Calculated properties

1. BaPtSr in P3m1, no. 156: r2SCAN+rVV10 Ba 5p electron count per atom (filled states) 6.0, barium 5p band centre (filled states only, Fermi level at zero) -14.06 eV, Pt 5d electron count per atom (filled states) 9.6, platinum 5d band centre (filled states only, Fermi level at zero) -2.93 eV
2. C20H14ClN in P-1: r2SCAN+rVV10 C 2p electron count per atom (filled states) 2.8, VBM-referenced center of mass of the occupied C 2p partial DOS -4.64 eV, H 1s electron count per atom (filled states) 0.7, VBM-referenced center of mass of the occupied H 1s partial DOS -5.48 eV, N 2p electron count per atom (filled states) 3.5, VBM-referenced center of mass of the occupied N 2p partial DOS -3.17 eV
3. GaNbO₆V in P4₂nm, no. 102: r2SCAN+U Ga 4s electron count per atom (filled states) 0.5, VBM-referenced center of mass of the occupied Ga 4s partial DOS -6.66 eV, Ga 4p electron count per atom (filled states) 0.7, VBM-referenced center of mass of the occupied Ga 4p partial DOS -4.82 eV, Nb 4d electron count per atom (filled states) 2.4, VBM-referenced center of mass of the occupied Nb 4d partial DOS -4.56 eV
4. AlGeTi in P4/nmm, no. 129: r2SCAN Ge 4p electron count per atom (filled states) 3.1, germanium 4p band centre (filled states only, Fermi level at zero) -3.17 eV
5. Ga₆Ni₅Sc₃ in Pmmn, no. 59: r2SCAN Sc 3d electron count per atom (filled states) 1.9, scandium 3d band centre (filled states only, Fermi level at zero) -2.18 eV, Ni 3d electron count per atom (filled states) 8.9, nickel 3d band centre (filled states only, Fermi level at zero) -2.01 eV, Ga 4s electron count per atom (filled states) 1.1, gallium 4s band centre (filled states only, Fermi level at zero) -7.00 eV
6. Ca₄GeIn₃ in Pmm2, no. 25: r2SCAN Ge 4p electron count per atom (filled states) 3.7, germanium 4p band centre (filled states only, Fermi level at zero) -1.73 eV
7. C₁₆H₁₂F₆N₂O₂Pd in P1̄, no. 2: r2SCAN+rVV10 C 2p electron count per atom (filled states) 2.5, VBM-referenced center of mass of the occupied C 2p partial DOS -5.59 eV, O 2p electron count per atom (filled states) 4.6, VBM-referenced center of mass of the occupied O 2p partial DOS -4.57 eV, F 2p electron count per atom (filled states) 5.1, VBM-referenced center of mass of the occupied F 2p partial DOS -6.52 eV
8. ScPt6Sn in P4/mmm: r2SCAN Sc 3d electron count per atom (filled states) 1.8, scandium 3d band centre (filled states only, Fermi level at zero) -3.20 eV, Pt 5d electron count per atom (filled states) 9.0, platinum 5d band centre (filled states only, Fermi level at zero) -3.40 eV, Sn 5s electron count per atom (filled states) 1.5, tin 5s band centre (filled states only, Fermi level at zero) -8.00 eV
9. AlGa₂Hf₂ in Fdd2, no. 43: r2SCAN Al 3p electron count per atom (filled states) 2.1, aluminum 3p band centre (filled states only, Fermi level at zero) -3.67 eV
10. RhRuNbO6 in P-31c: r2SCAN Rh 4d electron count per atom (filled states) 7.3, rhodium 4d band centre (filled states only, Fermi level at zero) -3.33 eV, Ru 4d electron count per atom (filled states) 5.8, ruthenium 4d band centre (filled states only, Fermi level at zero) -3.69 eV, Nb 4d electron count per atom (filled states) 2.6, niobium 4d band centre (filled states only, Fermi level at zero) -5.39 eV
11. Ba₈Ga₂In in C2/m, no. 12: r2SCAN Ba 5p electron count per atom (filled states) 6.0, barium 5p band centre (filled states only, Fermi level at zero) -14.46 eV, In 5s electron count per atom (filled states) 1.7, indium 5s band centre (filled states only, Fermi level at zero) -4.90 eV, In 5p electron count per atom (filled states) 3.5, indium 5p band centre (filled states only, Fermi level at zero) -0.85 eV
12. MnNaNiTe₃ in P2₁/m, no. 11: r2SCAN Ni 3d electron count per atom (filled states) 8.8, nickel 3d band centre (filled states only, Fermi level at zero) -2.04 eV, Mn 3d electron count per atom (filled states) 5.5, manganese 3d band centre (filled states only, Fermi level at zero) -3.41 eV, Te 5s electron count per atom (filled states) 1.9, tellurium 5s band centre (filled states only, Fermi level at zero) -11.27 eV
13. BaMgO₆SrTe in F4̄3m, no. 216: r2SCAN O 2p electron count per atom (filled states) 5.3, VBM-referenced center of mass of the occupied O 2p partial DOS -2.05 eV
14. Ga₅La₄Y in P4/mmm, no. 123: r2SCAN La 5d electron count per atom (filled states) 2.2, lanthanum 5d band centre (filled states only, Fermi level at zero) -1.91 eV, La 4f electron count per atom (filled states) 0.2, lanthanum 4f band centre (filled states only, Fermi level at zero) -1.02 eV, Y 4d electron count per atom (filled states) 2.0, yttrium 4d band centre (filled states only, Fermi level at zero) -2.17 eV
15. Eu₂FeO₆Sb in C2/m, no. 12: r2SCAN+U Eu 5d electron count per atom (filled states) 1.0, europium 5d band centre (filled states only, Fermi level at zero) -4.62 eV, Eu 4f electron count per atom (filled states) 6.6, europium 4f band centre (filled states only, Fermi level at zero) -0.67 eV, Fe 3d electron count per atom (filled states) 6.1, iron 3d band centre (filled states only, Fermi level at zero) -4.04 eV
16. BiCoZr₂ in P2₁/m, no. 11: r2SCAN Bi 6p electron count per atom (filled states) 3.7, bismuth 6p band centre (filled states only, Fermi level at zero) -3.42 eV
17. GaPd₂U in Pnma, no. 62: r2SCAN U 6d electron count per atom (filled states) 2.4, uranium 6d band centre (filled states only, Fermi level at zero) -2.86 eV, U 5f electron count per atom (filled states) 3.0, uranium 5f band centre (filled states only, Fermi level at zero) -0.50 eV, Pd 4d electron count per atom (filled states) 9.2, palladium 4d band centre (filled states only, Fermi level at zero) -3.53 eV
18. CrCuFeS₄ in P4₁22, no. 91: r2SCAN Cu 3d electron count per atom (filled states) 9.6, copper 3d band centre (filled states only, Fermi level at zero) -2.58 eV, Fe 3d electron count per atom (filled states) 6.4, iron 3d band centre (filled states only, Fermi level at zero) -3.24 eV, Cr 3d electron count per atom (filled states) 4.7, chromium 3d band centre (filled states only, Fermi level at zero) -2.62 eV
19. Ba₃Ir₂O₉Sc in P3̄m1, no. 164: r2SCAN O 2p electron count per atom (filled states) 5.0, oxygen 2p band centre (filled states only, Fermi level at zero) -3.86 eV
20. CsNpSe₂ in P6₃/mmc, no. 194: r2SCAN+rVV10 Cs 5p electron count per atom (filled states) 6.0, VBM-referenced center of mass of the occupied Cs 5p partial DOS -9.61 eV, Np 6d electron count per atom (filled states) 1.9, Np 5f electron count per atom (filled states) 4.2, VBM-referenced center of mass of the occupied Np 5f partial DOS -0.72 eV, Se 4p electron count per atom (filled states) 4.8
21. LaP₂Pt₇Sb₂ in I4/mmm, no. 139: r2SCAN La 5d electron count per atom (filled states) 2.4, lanthanum 5d band centre (filled states only, Fermi level at zero) -3.92 eV, La 4f electron count per atom (filled states) 0.3, lanthanum 4f band centre (filled states only, Fermi level at zero) -3.23 eV, Pt 5d electron count per atom (filled states) 8.8, platinum 5d band centre (filled states only, Fermi level at zero) -3.72 eV
22. NiO₄V in C2/m, no. 12: r2SCAN+U Ni 3d electron count per atom (filled states) 8.0, nickel 3d band centre (filled states only, Fermi level at zero) -3.47 eV, V 3d electron count per atom (filled states) 2.9, vanadium 3d band centre (filled states only, Fermi level at zero) -3.76 eV, O 2p electron count per atom (filled states) 4.8, oxygen 2p band centre (filled states only, Fermi level at zero) -3.10 eV
23. Cl₆KRb₂Y in P2₁/c, no. 14: r2SCAN+rVV10 Rb 4p electron count per atom (filled states) 6.0, VBM-referenced center of mass of the occupied Rb 4p partial DOS -8.13 eV, K 3p electron count per atom (filled states) 6.0, VBM-referenced center of mass of the occupied K 3p partial DOS -10.73 eV, Y 4d electron count per atom (filled states) 1.6, Cl 3p electron count per atom (filled states) 5.6
24. GeIrNd in Pnma, no. 62: r2SCAN Nd 5d electron count per atom (filled states) 2.2, neodymium 5d band centre (filled states only, Fermi level at zero) -2.66 eV, Ir 5d electron count per atom (filled states) 8.1, iridium 5d band centre (filled states only, Fermi level at zero) -2.61 eV, Ge 4s electron count per atom (filled states) 1.4, germanium 4s band centre (filled states only, Fermi level at zero) -9.12 eV
25. SSe₃SnZr in Pmn2₁, no. 31: r2SCAN+rVV10 S 3p electron count per atom (filled states) 4.6, sulfur 3p band centre (filled states only, Fermi level at zero) -2.59 eV
26. As₂La₃Se in P3̄m1, no. 164: r2SCAN+rVV10 La 5d electron count per atom (filled states) 2.0, La 4f electron count per atom (filled states) 0.2, lanthanum 4f band centre (filled states only, Fermi level at zero) -2.28 eV, As 4s electron count per atom (filled states) 1.5, arsenic 4s band centre (filled states only, Fermi level at zero) -10.42 eV, As 4p electron count per atom (filled states) 3.8
27. La4GeSb in P21/m: r2SCAN La 5d electron count per atom (filled states) 2.1, lanthanum 5d band centre (filled states only, Fermi level at zero) -1.39 eV, La 4f electron count per atom (filled states) 0.1, lanthanum 4f band centre (filled states only, Fermi level at zero) -1.17 eV, Ge 4s electron count per atom (filled states) 1.4, germanium 4s band centre (filled states only, Fermi level at zero) -7.72 eV
28. C₁₄H₂₂I₂N₂O₄PtS₂ in P1̄, no. 2: r2SCAN+rVV10 N 2p electron count per atom (filled states) 3.5, VBM-referenced center of mass of the occupied N 2p partial DOS -6.20 eV, H 1s electron count per atom (filled states) 0.6, VBM-referenced center of mass of the occupied H 1s partial DOS -6.27 eV, Pt 5d electron count per atom (filled states) 8.7, VBM-referenced center of mass of the occupied Pt 5d partial DOS -1.83 eV
29. AuBi₂Rh in P3̄m1, no. 164: r2SCAN Rh 4d electron count per atom (filled states) 8.5, rhodium 4d band centre (filled states only, Fermi level at zero) -2.21 eV, Au 5d electron count per atom (filled states) 9.7, gold 5d band centre (filled states only, Fermi level at zero) -4.66 eV, Bi 6s electron count per atom (filled states) 1.8, bismuth 6s band centre (filled states only, Fermi level at zero) -11.04 eV
30. RhCu4Zn in C2/m: r2SCAN Rh 4d electron count per atom (filled states) 8.7, rhodium 4d band centre (filled states only, Fermi level at zero) -2.30 eV, Cu 3d electron count per atom (filled states) 9.8, copper 3d band centre (filled states only, Fermi level at zero) -2.95 eV, Zn 3d electron count per atom (filled states) 10, zinc 3d band centre (filled states only, Fermi level at zero) -7.49 eV
31. Ni₁₂SiSn₃ in P4/mmm, no. 123: r2SCAN Si 3p electron count per atom (filled states) 3.0, silicon 3p band centre (filled states only, Fermi level at zero) -5.04 eV
32. AgPu₃S₈Tl₄ in R3̄m, no. 166: r2SCAN+rVV10 Pu 5f electron count per atom (filled states) 5.1, plutonium 5f band centre (filled states only, Fermi level at zero) -1.50 eV, S 3p electron count per atom (filled states) 4.5, sulfur 3p band centre (filled states only, Fermi level at zero) -2.77 eV